{"formula": "CuMnSSe", "sg": "R3m, rhombohedral", "xc": "DFT (r2SCAN)", "electrons per atom (filled shells, S 3p)": 5.0, "band centre from the Fermi level (filled shells, S 3p) [eV]": -3.47}
{"formula": "Br2IMn", "sg": "Cm, monoclinic", "xc": "r²SCAN+U+rVV10", "electrons per atom (filled shells, Mn 3d)": 5.2, "band centre from the Fermi level (filled shells, Mn 3d) [eV]": -3.92, "electrons per atom (filled shells, I 5p)": 5.2, "band centre from the Fermi level (filled shells, I 5p) [eV]": -2.00, "electrons per atom (filled shells, Br 4p)": 5.5, "band centre from the Fermi level (filled shells, Br 4p) [eV]": -2.18}